AlC2Hf7N2 (Pmm2, no. 25), under biaxial strain of +3% in the (001) plane by WC => density of states within about 0.4 eV of the Fermi level 0.512 states/eV per atom